DFT results

## NiRhTe4 (C2/m)
r2SCAN results
cell volume (12 atoms): 290.8 Å³

## Ga3Sb2P5 (No. 160)
PBE results
unit cell volume (hexagonal axes, Z = 3): 670.5 Å³

## CdMoS2 (No. 187)
r2SCAN results
unit cell volume (4 atoms): 78.92 Å³
volume per atom: 19.73 Å³

## Rb2ScSbTe4 (P2/m)
LDA results
unit-cell volume: 269.7 Å³
number of formula units Z: 1
volume per atom: 33.72 Å³